| compound | symmetry | functional | remark | net moment [μB/formula unit] |
|---|---|---|---|---|
| TiNbC2 | #166 | DFT-PBEsol | - | 0.00 |
| Ga11Se16 | #115 | DFT (r2SCAN) | - | 0.00 |
| Ba4CrCuF12 | #12 | DFT (r2SCAN) | another spin order may be lower | 3.00 |
| YRhSi | #62 | DFT (r2SCAN) | - | 0.00 |
| FeCoAs4 | #10 | DFT (r2SCAN) | the magnetic order is undecided | 0.02 |
| CoMnI | #216 | r2SCAN+rVV10 | - | 4.99 |
| FeNiBe2Si | #107 | DFT (r2SCAN) | - | 0.00 |
| Na2RuO3 | C2/m | DFT (r2SCAN) | - | 0.00 |
| B2AsP | #122 | hybrid DFT (HSE06) | - | 0.00 |
| IrSbS | Pca21 | DFT (r2SCAN) | - | 0.00 |
| CaRh3 | #166 | DFT (r2SCAN) | - | 0.00 |
| CoNi3Mn2 | #156 | N12 | another spin order may be lower | 2.92 |
| Ra2SnBr3Cl3 | Pnma | HSEsol | - | 0.00 |
| Ti5Ge4 | #62 | DFT (r2SCAN) | - | 0.00 |
| PbHfS3 | #62 | r2SCAN+rVV10 | - | 0.00 |
| BaMgSi | #129 | DFT (r2SCAN) | - | 0.00 |
| K2Ba2Pt | #160 | r2SCAN+rVV10 | - | 0.00 |
| Ba2CoCuN2 | #47 | vdW-DF2 | - | 0.00 |
| Ni4Be3Ge | P4/mmm | DFT-PBEsol | - | 0.00 |
| Ba2GdNbO6 | #87 | DFT (r2SCAN) | the magnetic order is undecided | 7.0 |
| Na2MoCl4F2 | #12 | DFT-PBEsol | another spin order may be lower | 2.00 |
| Sc2Mn2Fe15 | R-3m | DFT (r2SCAN) | - | 44.39 |
| Rh5Cd2SiB2 | #127 | DFT (LDA) | - | 0.00 |
| KLiZnS2 | #119 | r2SCAN+rVV10 | - | 0.00 |